Calculated properties

## Cs2PbCl6(110) (Fm-3m)/PbSe(110) (Fm-3m) junction
r²SCAN+rVV10 results
interface separation energy: 0.625 J/m2
minimum atom–atom distance between film and substrate: 2.80 Å
interface dipole: 0.998 eV

## MgCu2SnSSe3 (Cm, no. 8)
r²SCAN results
lowest optical phonon frequency at Γ (imaginary shown as negative): 60.43 1/cm

## Fe11CuAl22 (P4/mmm), double counting: fixed, bands: r2scan, kelvin: 600
r²SCAN+DMFT at 600 K with a fixed double counting, paramagnetic results
PM-state E_gap (DMFT): 0.0 eV
mass enhancement m*/m from DFT+DMFT: 1.16

## Li2PuCl6 (P42/mnm, no. 136)
r²SCAN results
m_e*: 9.80 m_0

## Y3TaO7 (P-1)
r²SCAN results
rms displacement of Y along the a axis at 298 K: 0.064 Å
root mean square displacement (RMSD) of Y along the crystallographic b axis at 298 K: 0.067 Å
rms vibrational amplitude of yttrium in the c direction at 298 K: 0.072 Å
rms displacement of Ta along the a axis at 298 K: 0.053 Å
root mean square displacement (RMSD) of Ta along the crystallographic b axis at 298 K: 0.060 Å
rms vibrational amplitude of tantalum in the c direction at 298 K: 0.058 Å

## Ti2MoN3 (Immm, no. 71), external pressure of 6 GPa
LDA results
average volume per atom: 9.2 A^3/atom

## As5Te7I (Cm, no. 8)
r²SCAN+rVV10 results
occupied Te 5p band center relative to the valence band maximum: -2.72 eV
iodine 5p occupation number per atom: 5.0
occupied I 5p band center relative to the valence band maximum: -3.23 eV

## CuMn4AlSe8 (F-43m, no. 216)
r²SCAN results
magnetic moment per atom: 1.14 μ_B/atom

## Au9InSn2 (P-6m2, no. 187)
LDA results
calculated band gap: 0.00 eV

## YbH2P2O7 (C2/c, no. 15)
r²SCAN results
average Bader volume of Yb: 15.7 Å^3
average Bader volume of H: 1.3 Å^3
average Bader volume of P: 2.9 Å^3
average Bader volume of O: 17.3 Å^3

## AuVO3 (Imma, no. 74)
r²SCAN results
magnetic moment per atom: 0.00 μ_B/atom

## Ce3Au2Sb3 (P63/mmc, no. 194)
r²SCAN+rVV10 results
E_f: -1.09 eV/atom

## BaSb2F12 (P-1), holes
r²SCAN+SOC results
remark: The holes are so heavy that they may hop rather than move in bands, which the calculation assumes
Seebeck coefficient S at T = 900 K and doping concentration 1e+18 cm⁻³: 930 μV/K
Seebeck coefficient S at T = 900 K and doping concentration 1e+19 cm⁻³: 732 μV/K
Seebeck coefficient S at T = 900 K and doping concentration 1e+20 cm⁻³: 534 μV/K
Seebeck coefficient S at T = 900 K and doping concentration 1e+21 cm⁻³: 336 μV/K

## Zn2SnO4 (Cmmm, no. 65)
r²SCAN results
average second-order on-site IFC of Zn atoms: 181 N/m
average second-order on-site IFC of Sn atoms: 400 N/m
average second-order on-site IFC of O atoms: 217 N/m

## RhFe3 (Pmmn, no. 59)
LDA results
DOS near E_F (about ±0.2 eV): 1.376 states/eV per atom
maximum local spin moment: 0.000 Bohr magnetons

## PdAs4 (P21/c, no. 14)
r²SCAN results
mean imaginary part of the interband dielectric function from 800 to 2500 nm: 20

## Rb2SeCl6 (Fm-3m, no. 225)
r²SCAN+rVV10 results
stiffness matrix element C11: 29.1 GPa
stiffness matrix element C12: 13.9 GPa
stiffness matrix element C44: 13.5 GPa

## Y5RuPd4 (P4/mmm)
r²SCAN results
stiffness matrix element C11: 167 GPa
stiffness matrix element C12: 66.9 GPa
stiffness matrix element C13: 69.1 GPa
stiffness matrix element C33: 162 GPa
stiffness matrix element C44: 34.1 GPa
stiffness matrix element C66: 32.1 GPa

## Cu2V2O7 (C2/c)
r²SCAN results
electron effective mass along b: 1.6 m_0
m_e* at 11° from [101]: 5.0 m_0
m_e* at 17° from [10−1]: 8.7 m_0

## AgSeO3 (P21/m, no. 11), under biaxial strain of +1.5% in the (001) plane
PBEsol results
remark: without LO-TO splitting
highest phonon wavenumber at q = 0 (without LO–TO splitting): 782 1/cm

## BeTe(110) (F-43m)/LaScO3(100) (Pnma) junction
r²SCAN+rVV10 results
interface separation energy: 1.72 J/m2
minimum atom–atom distance between film and substrate: 1.54 Å
interface dipole: 1.58 eV

## MgCd4Te5 (R3m, no. 160)
r²SCAN shifted to the HSE06 gap+SOC results
calculated offset of the absorption onset above the band gap: 0.11 eV
threshold energy for direct absorption of 10 per micrometer: 2.88 eV
direct optical absorption coefficient α at λ = 589 nm: 3.5 per μm
maximum theoretical PV efficiency for a 0.5-micrometer-thick absorber (direct absorption only): 27.8 %

## SrLa4Se5 (C2/m, no. 12)
r²SCAN+rVV10 results
G: 35.9 GPa
Young's modulus of elasticity: 91.7 GPa
Poisson ratio (ν): 0.28
ρ: 6.06 g/cm³
incompressibility K: 68.6 GPa
universal anisotropy factor A_U: 2.4

## LaHfNi2Al4 (Amm2, no. 38)
r²SCAN results
reflectance at a wavelength of 450 nm: 50 %
reflectance at a wavelength of 550 nm: 53 %
reflectance at a wavelength of 633 nm: 58 %
reflectance at a wavelength of 650 nm: 58 %